r2SCAN+U shifted to the HSE06 gap run on lithium titanium oxide LiTi3O6 (space group Cm) finished: refractive index at long wavelengths = 2.33, electronic permittivity = 5.42, refractive index at 589 nm = 2.39, birefringence at long wavelengths = 0.342, birefringence at 589 nm = 0.445, onset of direct absorption at 1 per μm = 1.55 eV
PBEsol run on Y6FeIn2 intermetallic (space group P-62m), neutral indium vacancy defect (Vac_In), 27-atom host supercell, chemical potentials taken from the elemental phases finished: formation energy = 2.10 eV
r2SCAN+U run on MgMn2Sb4O12 (space group P1) finished: energy above hull = 130 meV/atom, density = 5.41 g/cm³, formation energy with spin-orbit coupling = -1.780 eV/atom
r2SCAN run on Sr2CaCu9 intermetallic (space group R-3m) finished: formation energy = -0.01 eV per atom
r2SCAN run on Fe2Pt2Cu intermetallic (space group C2/m) finished: field gradient Vzz (Fe) = -3.33 ×10²¹ V/m², field gradient's asymmetry (Fe) = 0.00, field gradient Vzz (Cu) = 3.37 ×10²¹ V/m², field gradient's asymmetry (Cu) = 0.09, quadrupole coupling size (Cu) = 17.9 MHz, highest NQR line (Cu) = 8.97 MHz
DD-RSH-CAM run on Hf2N2S (space group Immm), Al on Hf's site finished: transition level above valence band (+3/+2) = 0.54 eV, transition level below conduction band (+3/+2) = 2.99 eV, transition level above valence band (+2/-1) = 0.60 eV, transition level below conduction band (+2/-1) = 2.93 eV
r2SCAN run on Sr3PdPt8 (space group R-3m) finished: absorption of a small sphere in water (400 to 700 nm) = 18 μm²/μm³, absorption of a small sphere in water (700 to 1350 nm) = 4.0 μm²/μm³
r2SCAN run on Mn3IrCu4 intermetallic (space group R-3m) finished: largest atomic moment = 3.77 μB, magnetisation = 0.00 T, size of the spin polarisation at Fermi level = 0.00 %, lead of parallel spins over the best other order = -197 meV per magnetic atom
r2SCAN+rVV10 run on barium zinc sulfide BaZnS2 (space group Pnma), temp. 300 K finished: frequency below which heat is carried (50%) = 65 cm-1, frequency below which heat is carried (90%) = 187 cm-1
HSE06 + SOC run on junction between GaP1−xSbx (x = 0.4375) and InxAl1−xAs (x = 0.1875), coherently strained to (001)-oriented GaP0.5625Sb0.4375 finished: electron barrier from the first layer into the second = -0.096 eV, hole barrier from the first layer into the second = 0.692 eV, theoretical first layer's gap = 1.375 eV, theoretical second layer's gap = 1.971 eV
r2SCAN+rVV10 run on BaLaAuTe2S (space group Cmcm) finished: quadrupole coupling size (S) = 14.0 MHz, highest NQR line (S) = 7.68 MHz
r2SCAN+rVV10 with HSE06 band edges run on Sc2CF2 (space group P-3m1), antisite carbon on the fluorine sublattice (C_F), Δμ at the growth limit of lowest defect ΔH_f (remark: further charges may be stable) finished: formation energy with Fermi level at valence band top (charge +2) = 0.35 eV, formation energy with Fermi level at valence band top (charge +1) = 1.25 eV, formation energy with Fermi level at valence band top (charge -2) = 6.17 eV, formation energy with Fermi level at valence band top (charge -3) = 7.12 eV
r2SCAN run on Ag5Al intermetallic (space group P2/m) finished: mean Bader basin volume (Ag) = 17.8 Å³, mean Bader basin volume (Al) = 12.2 Å³
r2SCAN with HSE06 band edges run on Mg4Sb2O9 (space group P-3c1), antimony-site silicon (Si_Sb) (remark: further charges may be stable) finished: emission width at 300 K (electron capture at charge 0) = 0.74 eV
evGW@r2SCAN run on hafnium germanate (HfGeO4) (space group C2/c) finished: theoretical widest gap near the Fermi level = 7.104 eV, theoretical gap between filled and empty levels = 7.104 eV
optB88-vdW run on YRuGa5 intermetallic (space group P4/mmm), ruthenium-site iron (Fe_Ru), on 1 of 4 sublattice sites (remark: doubtful: it includes the strain energy of another functional's geometry) finished: substitution energy = 0.60 eV